Computed values

DFT-r2SCAN predicts that the orthorhombic V5AlC2 (1 0 3) surface (Immm, #71) has a surface formation energy of 2.63 J/m^2. WC predicts that the cubic Ta3Al2C (0 0 1) surface (P4132, #213) (film thickness 7.0 Å) (remark: doubtful: it includes the strain energy of another functional's geometry) has a surface formation energy of 3.02 J/m^2. DFT-r2SCAN predicts that the (110) surface of Nb5Ge (Cmmm) has a surface formation energy of 2.19 J/m^2. DFT-r2SCAN predicts that the m-LaNbO4 (0 1 0) surface has a surface formation energy of 0.70 J/m^2. DFT-r2SCAN predicts that the (100) surface of Th2C (Fd-3m) has a surface formation energy of 1.04 J/m^2. DFT-r2SCAN predicts that the tetragonal Ti3Mo5Rh2 (0 0 1) surface (P4/mmm, #123) has a surface formation energy of 2.35 J/m^2. DFT-r2SCAN gives the tetragonal NiZnAl4 (2 1 1) surface (I4/mcm, #140) (spin-unpolarized) a surface formation energy of 1.28 J/m^2. DFT-r2SCAN predicts that the wurtsalt ZnZrN2 (10-11) surface has a surface formation energy of 1.41 J/m^2.